Calculated properties

Within r2SCAN+rVV10, MnSbS3 (Pnma) is found to have a d ln μ/d ln V of the magnetic moment μ of 0.18 and a modulus of hydrostatic compression of 37.7 GPa.
Co2PdAl3 (P4/mmm, No. 123) was studied in r2SCAN, where its d ln μ/d ln V of the magnetic moment μ equals 2.10 and its modulus of hydrostatic compression equals 172 GPa.
Within r2SCAN, BaCu2CoSe4 (Ama2, No. 40) is found to have a d ln μ/d ln V of the magnetic moment μ of 0.88 and a modulus of hydrostatic compression of 46.6 GPa.
Within r2SCAN+U, Mn2SiO5 (Pnnm, No. 58) is found to have a d ln μ/d ln V of the magnetic moment μ of 0.17 and a modulus of hydrostatic compression of 125 GPa.